DFT results

La₃Y₂Co₂ (C2/m) was studied in r2SCAN, where its energy above hull equals 83 meV/atom, its cohesive energy equals 4.20 eV/atom, its states at Fermi level equals 1.02 per eV per atom, its unenhanced Sommerfeld coefficient equals 16.87 mJ/(mol K²) and its density equals 6.00 g/cm³.

Within r2SCAN, La₂NiPt (Amm2) is found to have an energy above hull of 8 meV/atom, a cohesive energy of 5.31 eV/atom, a states at Fermi level of 0.76 per eV per atom, an unenhanced Sommerfeld coefficient of 7.12 mJ/(mol K²), a density of 9.13 g/cm³ and a formation energy with spin-orbit coupling of -0.748 eV/atom.